First-principles data

With vdW-DF-cx, we obtain for S2 Sb1 Te1 (No. 1) a net moment of 0.00 μB/formula unit.
Calculations on Y8FeIn3 (P63mc) with r2SCAN yield a magnetic moment per formula unit of 0.73 μB.
With r2SCAN+U, we obtain for inverse trirutile Cr2WO6 (P42/mnm) a net magnetic moment of 0.00 μB/formula unit.
With PBE, we obtain for L12 TiCo3 (No. 221) a total magnetic moment of 2.76 μB per formula unit.
Calculations on Fe3 Mn1 Ni3 Pd1 (No. 44) with OFR2 (remark: another spin order may be lower) yield a total magnetic moment of 13.50 μB per formula unit.
Calculations on Al38 Cd1 Sb40 Ti1 (No. 111) with r2SCAN+rVV10 (remark: the magnetic order is undecided) yield a total magnetic moment of 0.94 μB per formula unit.
With PBE0, we obtain for Al1 Ca1 Li2 Lu1 Mg1 N4 (No. 14) a net magnetic moment of 0.00 μB/formula unit.
With r2SCAN, we obtain for Sn2 Ta6 W5 (No. 139) a magnetic moment of 0.00 μB per formula unit.